r²SCAN predicts that Co₂CsAs₂ (I4/mmm) has a unit cell volume (Z = 2) of 214.6 Å³. r²SCAN predicts that Hf₁₂CdCa₇O₃₂ (Cm) has a unit cell volume (Z = 2) of 1460 Å³. HSE06 predicts that Y2AuAg (Fm-3m) has a unit cell volume of 377.4 Å³, a number of atoms in the cell of 16 and a volume per atom of 23.59 Å³. SevenNet-0+D3(BJ) (machine-learned potential) predicts that AlB₃N₄ (Imm2) has a unit cell volume of 157.5 Å³ and a number of formula units Z of 2. PET-OMat-S (machine-learned potential) predicts that PbGe₃SSe₃ (Cm) has a unit cell volume (Z = 2) of 401.9 Å³. r²SCAN predicts that CaPtSn (P-62m) has a unit cell volume (Z = 3) of 198.6 Å³. optB88-vdW predicts that zirconium monogermanide (Cmcm) has a unit cell volume (Z = 4) of 153.7 Å³. r²SCAN+rVV10 gives uranyl metaborate (Fmm2) a unit cell volume of 593.6 Å³ and a number of formula units Z of 4. PET-MAD-S 1.6 (machine-learned potential) predicts that La2Mg7Cd (C222) (remark: doubtful: it relaxed to a cell whose proportions differ from the given one's by over 8%) has a unit cell volume of 528.2 Å³, a number of atoms in the cell of 20 and a volume per atom of 26.41 Å³. PW91 predicts that Zn₂CuY (Fm3̄m) has a unit cell volume (Z = 4) of 266.1 Å³. r²SCAN predicts that CaAs₂ (C2/m) has a unit cell volume of 292.0 Å³ and a number of atoms in the cell of 12. r²SCAN predicts that AlB₃C₃N₂ (Aem2) has a unit cell volume of 516.6 Å³ and a number of atoms in the cell of 36.